When Ba₄MnGa₂S₆F₄ [Cmce] is calculated with hybrid DFT (HSE06), the calculated band gap is 3.88 eV. When Ba₂RhOF₆ [Cc] is calculated with DFT (r2SCAN), the distance to the next valence band of its spin is 0.14 eV. We ran SevenNet-0 (machine-learned potential) on InGaAlSb3 [Pm] and found that its energy relative to the I4mm order is -3.083 meV/atom. When CoMn(PO4)2 [P1] is calculated with r2SCAN+U, the electron density of states mass is 3.4 m_e, the effective density of conduction states at 300 K is 1.6e+20 per cm³, the distance to the next conduction band of its spin is 0.02 eV, the distance to the conduction bottom of the other spin is 0.30 eV, the hole mass is 3.5 m_e and the hole density of states mass is 2.6 m_e. We ran DFT (r2SCAN) on PuAl₄ [Imma] and found that its electrons per atom (filled shells, Pu 6d) is 3.2, its band centre from the Fermi level (filled shells, Pu 6d) is -2.70 eV, its electrons per atom (filled shells, Pu 5f) is 5.4, its band centre from the Fermi level (filled shells, Pu 5f) is -0.93 eV, its electrons per atom (filled shells, Al 3p) is 1.9 and its band centre from the Fermi level (filled shells, Al 3p) is -3.23 eV. When eulytite-type BGO is calculated with DFT (r2SCAN), the mean linear thermal expansion (1000 K) is 8.4 ppm/K and the mean linear thermal expansion (1300 K) is 8.5 ppm/K. When LaZn4Ga2 [Cmmm] (at 20 GPa) is calculated with PET-OMat-S (machine-learned potential), the volume is 15.4 Å³/atom. We ran r2SCAN + SOC on WFeCo2 [P4/mmm] and found that its spin magnetisation is 0.49 T. When FePd₄Ag [Pmmm] is calculated with DFT (r2SCAN), the absorption of a small sphere in water (400 to 700 nm) is 16 μm²/μm³ and the absorption of a small sphere in water (700 to 1350 nm) is 3.8 μm²/μm³. When BaAcAlTe₄ [P2₁/m] is calculated with r2SCAN+rVV10, the mean Bader basin volume (Ba) is 29.5 Å³, the mean Bader basin volume (Al) is 7.6 Å³, the mean Bader basin volume (Ac) is 27.5 Å³ and the mean Bader basin volume (Te) is 47.8 Å³. When hole transport in magnesium hafnate [R3c] is calculated with HSE06 + SOC, the Seebeck coefficient at 300 K (doping 1e+18 per cm³) is 711 μV/K, the Seebeck coefficient at 300 K (doping 1e+19 per cm³) is 513 μV/K, the Seebeck coefficient at 300 K (doping 1e+20 per cm³) is 318 μV/K and the Seebeck coefficient at 300 K (doping 1e+21 per cm³) is 154 μV/K. When LaFeAl9 [P63/mmc] is calculated with DFT (r2SCAN), the bulk modulus is 90 GPa. When a vacancy on the Hf sublattice in Ca₂Hf₇O₁₆ [R-3] (site 18f at 0.0 0.37 0.89) is calculated with r2SCAN with HSE06 band edges, the transition level above valence band (+1/0) is 0.96 eV, the transition level below conduction band (+1/0) is 5.02 eV, the transition level above valence band (-3/-4) is 2.35 eV and the transition level below conduction band (-3/-4) is 3.63 eV. When ordered Hf₁.₅Ti₀.₅Ru [P4/mmm] is calculated with DFT (r2SCAN) (remark: metallic, and in good metals electrons carry most of the heat), the bulk over shear modulus is 1.92, the longitudinal sound speed is 4.66 km/s, the transverse sound speed is 2.59 km/s, the mean sound speed is 2.88 km/s, the Debye temperature is 328 K and the minimum lattice thermal conductivity is 0.80 W/(m K). When C₂₈H₃₀O₂S₂ [P-1] is calculated with r2SCAN+D3(BJ), the electron effective mass is 1.80 m_e. When conduction-band electrons in strontium metavanadate [C2/c] is calculated with HSE06 + SOC, the Seebeck coefficient at 600 K (doping 1e+18 per cm³) is -797 μV/K, the Seebeck coefficient at 600 K (doping 1e+19 per cm³) is -599 μV/K, the Seebeck coefficient at 600 K (doping 1e+20 per cm³) is -402 μV/K and the Seebeck coefficient at 600 K (doping 1e+21 per cm³) is -212 μV/K. When Ni₃V₂Se₈ [Pbam] is calculated with DFT (r2SCAN), the energy above hull is 0.0 meV/atom, the cohesive energy is 3.95 eV/atom and the density is 5.78 g/cm³. We ran r2SCAN and HSE06 on europium(II) tetraborate [Pmn2₁] and found that its static dielectric constant is 9.6. When NaLi3S4 [C222] is calculated with MACE-MPA-0 (machine-learned potential) (remark: doubtful: the cell and its end members may not have kept one structure), the energy of mixing from LiS and NaS in the I4/mmm structure is 15.75 meV/atom. We ran DFT (r2SCAN) on Mg₄PdGa₃ [P4/mmm] and found that its interband ε2 (3 eV) is 11 and its interband ε2 (5 eV) is 4.2. We ran DFT (r2SCAN) on In3AlP2As2 [P3m1] (-3% uniaxial strain along [1-100]) and found that its calculated band gap is 0.71 eV. We ran DFT (r2SCAN) on Ag4Au5Mn [P2/m] (remark: not the ground state) and found that its density of states within about 0.2 eV of the Fermi level is 0.278 states/eV per atom, its spin polarisation near the Fermi level is -13.55 % and its largest spin moment on one atom is 4.340 μB. We ran hybrid DFT (HSE06) on Cu₆CrO₈ [Pm-3] and found that its calculated band gap is 2.44 eV. We ran HSE06 + SOC on hole transport in TiGeO₄ [P2₁/c] and found that its Seebeck coefficient at 300 K (doping 1e+18 per cm³) is 554 μV/K, its Seebeck coefficient at 300 K (doping 1e+19 per cm³) is 357 μV/K, its Seebeck coefficient at 300 K (doping 1e+20 per cm³) is 172 μV/K and its Seebeck coefficient at 300 K (doping 1e+21 per cm³) is 48 μV/K.